composition & method & Sommerfeld coefficient [mJ/(mol K²)] \\
\hline
Pt & experiment & 6.7 \\
Nb3Sn (sintered powder, in 52 kG field, 0 K) & experiment & 54 \\